First-principles data

formula & space group & method & remark & result \\
\hline
Sr2TiSnO6 & I4/m & DFT-PBEsol & - & cell volume V (20 atoms) 249.4 Å³ \\
FeCu2Ga4 & I4/mmm & MACE-MPA-0 (machine-learned potential) & - & unit cell volume (14 atoms) 202.8 Å³ \\
SrLa2Sc2O7 & I4/mmm & DFT-HSE06 & - & conventional cell volume 339.4 Å³; number of formula units Z 2; volume per atom 14.14 Å³ \\
La2Mn2O3Se2 & I4/mmm & DFT-r2SCAN & - & volume of the conventional unit cell (Z = 2) 323.5 Å³ \\
SrZn5 & P6/mmm & DFT-PBEsol & - & unit cell volume 106.8 Å³; number of formula units Z 1; volume per atom 17.80 Å³ \\
PbRuTeO6 & P312 & DFT-PBEsol & - & cell volume V (Z = 1) 127.3 Å³ \\
Zr7B8N3 & P-3m1 & DFT-r2SCAN & - & cell volume (18 atoms) 196.2 Å³; volume per atom 10.90 Å³ \\
P2O & Pnma & r²SCAN+D3(BJ) & doubtful & unit cell volume 177.9 Å³; number of formula units Z 4 \\
C12H8Ag2N4 & C2/c & r²SCAN+rVV10 & - & cell volume (Z = 4) 1043 Å³; volume per atom 10.03 Å³ \\
Sn3Zr3P5N3 & P-6 & DFT-PBEsol & - & unit cell volume (Z = 1) 324.1 Å³ \\
IrCuAl2 & Cmme & r²SCAN+rVV10 & - & unit cell volume (Z = 4) 211.2 Å³; volume per atom 13.20 Å³ \\
GaSb & I-4m2 & PET-OMAD-S (machine-learned potential) & - & unit cell volume (4 atoms) 91.48 Å³; volume per atom 22.87 Å³ \\